DFT results

r2SCAN+U predicts that Co5(HPO4)2(PO4)2·4H2O (space group C2/c) has a calculated minimum direct energy gap of 3.72 eV.